According to r2SCAN meta-GGA, the Hf-V-Zn compound Hf2VZn in P4/mmm has a states at Fermi level with spin-orbit coupling of 0.36 per eV per atom and a cohesive energy with spin-orbit coupling of 4.70 eV/atom.
At the r2SCAN meta-GGA level, La12Ni6P in Im-3 shows a density of 6.57 g/cm³.
According to r²SCAN+rVV10, terbium cobalt iodide (Tb7CoI12) in R-3 has an elastic constant (C11) of 45.1 GPa, an elastic constant (C12) of 13.3 GPa, an elastic constant (C13) of 11.0 GPa, an elastic constant (C33) of 37.1 GPa, an elastic constant (C44) of 13.8 GPa and an elastic constant (C14) of 2.9 GPa.
At the r²SCAN with HSE06 band edges level, a silicon-on-carbon antisite defect (Si_C) in zinc blende SiC shows a unpaired electrons (charge +1) of 1 and a unpaired electrons (charge 0) of 0.00.
According to r²SCAN+rVV10, rhombohedral PtCoO2(01-12) on a cubic niobium iron antimonide (110) substrate (remark: this method failed a lab check: work of separation) has a work of separation of 3.00 J/m².
At the r²SCAN+rVV10 level, MgGa2PbN4 in I-42m shows an energy of formation of -0.35 eV per atom.
According to r²SCAN+rVV10, lithium zinc phosphide (Li4ZnP2) in I212121 has a computed band gap of 1.59 eV.
According to r2SCAN meta-GGA, scandium arsenide (ScAs) in P63/mmc has an interband ε2 (3 eV) of 14 and an interband ε2 (5 eV) of 9.6.
According to r²SCAN with HSE06 band edges, a native lutetium interstitial (Lu_i) in orthorhombic LaLuO3 (in the growth environment that most promotes this defect) has a formation energy with Fermi level in mid gap of 2.35 eV.
At the r2SCAN meta-GGA level, CaSc2H7 in I4/mmm shows a shear modulus of 62 GPa and a Young's modulus of 148 GPa.
According to r2SCAN meta-GGA, the Sc-Mo-Ga compound ScMoGa in Imma has an elastic constant (C44) of 92.5 GPa, an elastic constant (C55) of 80.5 GPa and an elastic constant (C66) of 58.4 GPa.
At the r2SCAN meta-GGA level, Rh2(SO4)3 in R-3 (at 600 K) shows a median speed (heat carriers) of 2.8 km/s.
According to r2SCAN meta-GGA, rubidium fluoride (RbF4) in P1 has a nearest neighbours (F–F) of 1.48 Å and a nearest neighbours (Rb–F) of 2.79 Å.
According to r²SCAN+rVV10, MgSnAsP in Cc has an elastic constant (C44) of 38.0 GPa, an elastic constant (C55) of 37.9 GPa, an elastic constant (C66) of 17.9 GPa, an elastic constant (C15) of -0.4 GPa, an elastic constant (C25) of 0.2 GPa and an elastic constant (C35) of -0.6 GPa.
At the r²SCAN+rVV10 level, the tantalum carbide (100)/antimonene monolayer contact shows a unrelaxed work of separation of 0.980 J/m², a spacing of 2.95 Å and a work function of the contact of 3.66 eV.
According to r²SCAN+rVV10, Ga4GeSb2Se in I-42m has a quadrupole coupling size (Ge) of 6.96 MHz, a highest NQR line (Ge) of 1.16 MHz, a field gradient Vzz (Sb) of 3.30 ×10²¹ V/m², a field gradient's asymmetry (Sb) of 0.00, a quadrupole coupling size (Sb) of 43.3 MHz and a highest NQR line (Sb) of 13.0 MHz.